Computed values

Within r2SCAN, Co1 In1 Nb1 Rh1 (F-43m) is found to have a Nb local moment of 0.09 Bohr magnetons, a Co local moment of 1.72 Bohr magnetons and a Rh local moment of 0.26 Bohr magnetons. Within linear response in r2SCAN, B1 C1 Ti2 (Cmcm) is found to have a λ of 0.34. Within the study of adsorption in HSE06 (starting from r2SCAN+rVV10's structures), the (001) surface of Ag10 Al5 F28 Ga1 (P4/m) (slab: large) (remark: on one of two sides that nearly tie) is found to have a ΔE_ads(CO) at the HSE06 level of -0.73 eV. Within r2SCAN+rVV10, ordered Na3Sb0.5P0.5 (P-6m2) is found to have a formation energy per atom of -0.49 eV per atom.